Calculated properties

CaLa₂P₂ [P4/mbm]
functional: r2SCAN+rVV10
La–P nearest-neighbor distance: 2.98 Å
Ca–P nearest-neighbor distance: 2.99 Å

Pd5CdP [P4/mmm], (100) surface, ending in half a plane of Pd2Cd over Pd3P
functional: DFT (r2SCAN)
E_surf: 1.5 J/m^2

Cs₂Pt₃O₈ [C2/m]
functional: DFT (r2SCAN)
partial DOS of Pt 5d states at E_F per eV and Pt atom: 0.14
partial DOS of O 2p states at E_F per eV and O atom: 0.10

AgPtO₂ [P2/m], vacancy on the oxygen sublattice (V_O), site 2m at 0.27 0 0.37, in equilibrium with the phases into which the crystal would decompose
functional: r2SCAN with HSE06 band edges
formation energy with the Fermi level at midgap: 1.27 eV

LiNi2AtO6 [R3]
functional: r2SCAN+U shifted to the HSE06 gap
calculated absorption onset energy minus bandgap: 0.24 eV
direct absorption onset at α = 10 μm⁻¹: 2.33 eV
direct absorption coefficient at 589 nm: 2.7 per μm
ideal solar conversion efficiency of a 0.5 micron thick PV cell without phonon-assisted absorption: 22.4 %

Pd5Ag [P4/mmm]
functional: MACE-MPA-0 (machine-learned potential)
ΔE_f: 0.0 eV atom⁻¹

BaCuSi₂P₃ [P2₁/m]
functional: DFT (r2SCAN)
hull distance: 8 meV per atom
atomization energy per atom: 4.22 eV atom⁻¹
mass per unit volume: 3.80 g/cc

SrCa₂LaNi [P4/mmm], -0.75% biaxial strain in the (100) plane
functional: DFT (r2SCAN)
lowest zone-center optical phonon frequency (negative if imaginary): 53.22 cm^-1

C₃₀H₂₄N₆ [P1̄]
functional: r2SCAN+rVV10 shifted to the HSE06 gap
long-wavelength refractive index: 1.97
high-frequency dielectric constant: 3.90
index of refraction at 589 nm: 2.31
optical anisotropy Δn in the long-wavelength limit: 0.710
optical birefringence at 589 nm: 1.365
direct absorption onset at α = 1 μm⁻¹: 2.57 eV

La₂Fe₂Si₂C (2 0 1̄) [C2/m], terminated by Si over Fe
functional: DFT (r2SCAN)
half the trace of the surface stress tensor (tensile positive): 0.1 N/m

VI₂Br [C2/m]
functional: r2SCAN+U+rVV10
hull distance: 17 meV per atom
mass per unit volume: 4.80 g/cc
DFT+SOC formation energy: -0.718 eV atom⁻¹

KMoF₆ [Immm]
functional: r2SCAN+U shifted to the HSE06 gap
calculated absorption onset energy minus bandgap: 3.55 eV
direct absorption onset at α = 10 μm⁻¹: 5.80 eV
direct absorption coefficient at 589 nm: 0.00 per μm
ideal solar conversion efficiency of a 0.5 micron thick PV cell without phonon-assisted absorption: 0.8 %

ordered ScTe₀.₇₅Se₀.₂₅ [Cmmm]
functional: DFT (r2SCAN)
second-order elastic constant C44: 17.2 GPa
second-order elastic constant C55: 68.8 GPa
second-order elastic constant C66: 23.3 GPa

Fe₂Cr(PO₄)₃ [R3̄c]
functional: r2SCAN+U and HSE06
high-frequency dielectric constant: 3.45
ionic permittivity: 5.90
refraction index: 1.86
optical birefringence: 0.013
reflectance R (hν < E_g): 0.090
optical polarizability: 22.6 Å³ per formula unit

NpFe₂Si₂ [I4/mmm], +4.5% biaxial strain in the (001) plane
functional: MACE-MPA-0 (machine-learned potential)
total energy per atom referenced to zero strain: 37.30 meV per atom
⟨σ_∥⟩ (tension positive): 8.814 GPa

Li₂PbGeS₄ [I4̄2m], +2.4% uniaxial strain along [001], other dimensions held
functional: DFT-PBEsol
total energy per atom referenced to zero strain: 1.905 meV per atom
axial stress under uniaxial loading (tensile positive): 1.205 GPa

SrIrO6I [P312]
functional: DFT (r2SCAN)
lowest zone-center optical phonon frequency (negative if imaginary): 126.8 cm^-1

Cs2TiBr4Cl2 [C2/m]
functional: r2SCAN+rVV10
hull distance: 23 meV per atom
atomization energy per atom: 3.57 eV atom⁻¹
mass per unit volume: 4.12 g/cc

LiInCl₂ [Ima2]
functional: r2SCAN+rVV10
EFG tensor eigenvalue V_zz for Li: 0.042 ×10²¹ V/m²
quadrupole asymmetry parameter for lithium: 0.51
Li quadrupolar coupling constant C_Q (absolute value): 0.041 MHz
Li NQR frequency ν_NQR (highest line): 0.021 MHz
EFG tensor eigenvalue V_zz for In: -7.36 ×10²¹ V/m²
quadrupole asymmetry parameter for indium: 0.61

Ag2CoF6 [P21/c]
functional: hybrid DFT (HSE06)
max. abs. magnetic moment per Co atom (within atomic spheres): 3.13 μB
max. abs. magnetic moment per Ag atom (within atomic spheres): 0.34 μB
max. abs. magnetic moment per F atom (within atomic spheres): 0.17 μB

LaBiCu₂O₂Se₂ [P4mm], nitrogen substitutional on selenium (N_Se), site 1a at 0 0 0.48
functional: r2SCAN with HSE06 band edges
unpaired-electron count n_unp at a net charge of 0: 1
unpaired-electron count n_unp at a net charge of -1: 0.00

CuAlSnTe₄ [I4̄]
functional: r2SCAN+SOC
calculated energy gap: 0.3 eV

Te₂SO₇ [Pmn2₁]
functional: DFT (r2SCAN)
powder SHG coefficient: 5.26 pm/V
largest second-harmonic generation d coefficient for all-parallel polarisations: 9.07 pm/V
Miller's delta: 0.176 pm/V

C14H14N4O2 [P-1]
functional: r2SCAN+rVV10
occupation n_2p per C atom: 2.7
normalized first moment of the occupied C 2p projected density of states about the VBM: -4.81 eV
occupation n_1s per H atom: 0.7
normalized first moment of the occupied H 1s projected density of states about the VBM: -5.23 eV
occupation n_2p per O atom: 4.6
normalized first moment of the occupied O 2p projected density of states about the VBM: -3.08 eV